First-principles data

- monoclinic Ge3 Ir1 Y3 (C2/m): DFT-r2SCAN absorptive part of the interband relative permittivity at 3 eV 14, absorptive part of the interband relative permittivity at 5 eV 9.0
- orthorhombic Fe1 Rh2 Zr5 (Pbam): DFT-r2SCAN absorptive part of the interband relative permittivity at 3 eV 20, absorptive part of the interband relative permittivity at 5 eV 10